| crystal | symmetry | functional | remark | total magnetic moment [μB per formula unit] |
|---|---|---|---|---|
| CsCoS2 | Immm | r²SCAN-L | other calculations of this phase find no net moment | 3.46 |
| Cr5Co | Cmmm | WC | doubtful; another spin order may be lower | 2.70 |
| CoRhNiAl3 | P4mm | BLYP | - | 0.44 |
| BaSm2ZnSe5 | I4/mcm | r²SCAN+rVV10 | 4f moments left out | 0.00 |
| low-temperature Li3AsO4 | - | DFT (r2SCAN) | - | 0.00 |
| FeCo2SiGe | Pmma | AM05+SOC | another spin order may be lower | 2.28 |
| CaMn2O4 | I41/a | r²SCAN+U | - | 8.00 |
| YbSe2 | I4/mcm | DFT (r2SCAN) | - | 0.00 |
| RbGaH3 | P-62m | DFT (r2SCAN) | - | 0.00 |
| Ti3NbMoGe3 | P4mm | optB86b-vdW | another spin order may be lower | 0.83 |
| Hf8Rh5B6 | Pm-3m | DFT (r2SCAN) | - | 0.00 |
| chalcopyrite MgSiP2 | I-42d | DFT (r2SCAN) | - | 0.00 |